{"compound": "Al4SnO7", "space_group": "Pmn21", "system": "interstitial H", "method": "r2SCAN with HSE06 band edges", "transition level above valence band (+1/-1) [eV]": 3.27, "transition level below conduction band (+1/-1) [eV]": 1.40}
{"compound": "CuGa3As2Se2", "space_group": "P-4m2", "system": "Mg on Ga's site, site 2f at 0.5 0.5 0.25", "method": "r2SCAN with HSE06 band edges", "transition level above valence band (0/-1) [eV]": 0.05, "transition level below conduction band (0/-1) [eV]": 0.92}
{"compound": "a-Ga0.4O0.6", "system": "substitutional silicon impurity at the gallium site (Si_Ga), avg. over sites", "method": "HSE06", "remark": "this method failed its lab check; a learned potential made the glass; only 3 of 6 sites gave a value; often metastable", "transition level above valence band (+1/-1) [eV]": 4.53, "transition level below conduction band (+1/-1) [eV]": -0.79}
{"compound": "beta-Si3N4", "system": "silicon–aluminum defect pair (Si_N–Al_Si)", "method": "HSE06", "remark": "Al_Si–Si_N(+4) may not be converged", "transition level above valence band (+4/+2) [eV]": 0.41, "transition level below conduction band (+4/+2) [eV]": 5.37}
{"compound": "Sr3Ga4O9", "space_group": "P-1", "system": "interstitial hydrogen (H_i)", "method": "DD-RSH-CAM", "transition level above valence band (+1/-1) [eV]": 5.36, "transition level below conduction band (+1/-1) [eV]": 1.40}
{"compound": "alpha-V2O5", "space_group": "Pmmn", "system": "substitutional carbon impurity at the oxygen site (C_O), on the 2a site, fractional coordinates 0.25, 0.25, 0.01", "method": "HSE06", "transition level above valence band (+4/+3) [eV]": 1.44, "transition level below conduction band (+4/+3) [eV]": 1.83}
{"compound": "LuTaO4", "space_group": "I41/a", "system": "interstitial H", "method": "HSE06", "transition level above valence band (+1/-1) [eV]": 4.10, "transition level below conduction band (+1/-1) [eV]": 1.91}
{"compound": "AgIn3P2Se2", "space_group": "P-4m2", "system": "substitutional tin impurity at the indium site (Sn_In), Wyckoff position 1d (0, 0, 0.5)", "method": "DD-RSH-CAM", "transition level above valence band (+1/0) [eV]": 1.14, "transition level below conduction band (+1/0) [eV]": 0.01}
{"compound": "AlTaO4", "space_group": "I41md", "system": "O vacancy, site 8b at 0 0.2 0.25", "method": "DD-RSH-CAM", "remark": "further charges may be stable", "transition level above valence band (+2/+1) [eV]": 4.19, "transition level below conduction band (+2/+1) [eV]": 1.36, "transition level above valence band (+1/0) [eV]": 4.97, "transition level below conduction band (+1/0) [eV]": 0.58}
{"compound": "MgTe", "space_group": "F-43m", "system": "F on Te's site", "method": "r2SCAN+rVV10 with HSE06 band edges", "transition level above valence band (+1/0) [eV]": 2.33, "transition level below conduction band (+1/0) [eV]": 1.00, "transition level above valence band (0/-1) [eV]": 2.39, "transition level below conduction band (0/-1) [eV]": 0.94}
{"compound": "Cu2InGaS4", "space_group": "I-4", "system": "substitutional fluorine impurity at the sulfur site (F_S)", "method": "r2SCAN with HSE06 band edges", "remark": "further charges may be stable", "transition level above valence band (+1/-1) [eV]": 1.25, "transition level below conduction band (+1/-1) [eV]": 0.42}
{"compound": "B-Ta2O5", "system": "substitutional platinum impurity at the tantalum site (Pt_Ta)", "method": "DD-RSH-CAM", "remark": "further charges may be stable", "transition level above valence band (-1/-2) [eV]": 4.01, "transition level below conduction band (-1/-2) [eV]": 1.70, "transition level above valence band (-2/-3) [eV]": 4.43, "transition level below conduction band (-2/-3) [eV]": 1.28}
{"compound": "Ba2LaTaO6", "space_group": "C2/m", "system": "vacant tantalum site (Vac_Ta)", "method": "r2SCAN with HSE06 band edges", "remark": "further charges may be stable", "transition level above valence band (+3/+2) [eV]": 0.81, "transition level below conduction band (+3/+2) [eV]": 4.29, "transition level above valence band (+2/-1) [eV]": 1.90, "transition level below conduction band (+2/-1) [eV]": 3.20, "transition level above valence band (-1/-3) [eV]": 2.06, "transition level below conduction band (-1/-3) [eV]": 3.03}
{"compound": "Na2Cu2ZrS4", "space_group": "C2/m", "system": "Nb on Zr's site", "method": "r2SCAN with HSE06 band edges", "transition level above valence band (+1/0) [eV]": 0.23, "transition level below conduction band (+1/0) [eV]": 0.50}
{"compound": "GeSb4Se7", "space_group": "P-3m1", "system": "Sb vacancy, site 2d at 1/3 2/3 0.15", "method": "HSE06", "transition level above valence band (0/-1) [eV]": 0.00, "transition level below conduction band (0/-1) [eV]": 0.39, "transition level above valence band (-1/-2) [eV]": 0.00, "transition level below conduction band (-1/-2) [eV]": 0.39, "transition level above valence band (-2/-3) [eV]": 0.00, "transition level below conduction band (-2/-3) [eV]": 0.39}
{"compound": "Cu2WO4", "space_group": "P-1", "system": "interstitial Cu", "method": "r2SCAN with HSE06 band edges", "transition level above valence band (+1/0) [eV]": 1.59, "transition level below conduction band (+1/0) [eV]": 0.75}
{"compound": "BiTeI", "space_group": "P21/m", "system": "Te vacancy", "method": "r2SCAN+rVV10 with HSE06 band edges", "remark": "further charges may be stable", "transition level above valence band (+2/0) [eV]": 0.48, "transition level below conduction band (+2/0) [eV]": 1.25, "transition level above valence band (0/-2) [eV]": 1.25, "transition level below conduction band (0/-2) [eV]": 0.48}
{"compound": "zinc-blende BN", "system": "oxygen–carbon defect pair (O_N–C_B)", "method": "HSE06", "transition level above valence band (+2/+1) [eV]": 1.85, "transition level below conduction band (+2/+1) [eV]": 3.94, "transition level above valence band (+1/0) [eV]": 4.15, "transition level below conduction band (+1/0) [eV]": 1.64, "transition level above valence band (0/-1) [eV]": 5.65, "transition level below conduction band (0/-1) [eV]": 0.14}
{"compound": "a-Y0.4O0.6", "system": "substitutional palladium impurity at the yttrium site (Pd_Y), avg. over sites", "method": "r2SCAN", "remark": "the same calculation in HSE06 failed its lab check; a learned potential made the glass", "transition level above valence band (+1/0) [eV]": 0.94, "transition level above valence band (0/-1) [eV]": 1.09, "transition level above valence band (-1/-2) [eV]": 2.57, "transition level above valence band (-2/-3) [eV]": 2.50, "transition level above valence band (+1/-1) [eV]": 1.02, "transition level above valence band (-1/-3) [eV]": 2.54}
{"compound": "Ag2TeS3", "space_group": "Cc", "system": "interstitial hydrogen (H_i)", "method": "HSE06", "remark": "further charges may be stable", "transition level above valence band (+1/-1) [eV]": 1.40, "transition level below conduction band (+1/-1) [eV]": 0.87}
{"compound": "Zn3BeO4", "space_group": "Pmn21", "system": "interstitial hydrogen (H_i)", "method": "HSE06", "remark": "further charges may be stable", "transition level above valence band (+1/-1) [eV]": 3.34, "transition level below conduction band (+1/-1) [eV]": 0.14}
{"compound": "Sc11Nb3O24", "space_group": "P1", "system": "substitutional magnesium impurity at the scandium site (Mg_Sc), on the 1a site, fractional coordinates 0.02, 0.8, 0.68", "method": "r2SCAN with HSE06 band edges", "remark": "further charges may be stable", "transition level above valence band (0/-1) [eV]": 0.93, "transition level below conduction band (0/-1) [eV]": 3.87}
{"compound": "CdCN2", "space_group": "R-3m", "system": "N on Cd's site", "method": "r2SCAN with HSE06 band edges", "transition level above valence band (+1/-1) [eV]": 0.13, "transition level below conduction band (+1/-1) [eV]": 3.50}
{"compound": "MgBe2Te3", "space_group": "Cc", "system": "beryllium self-interstitial (Be_i)", "method": "r2SCAN+rVV10 with HSE06 band edges", "remark": "further charges may be stable", "transition level above valence band (+2/0) [eV]": 1.73, "transition level below conduction band (+2/0) [eV]": 1.03, "transition level above valence band (0/-2) [eV]": 2.17, "transition level below conduction band (0/-2) [eV]": 0.59}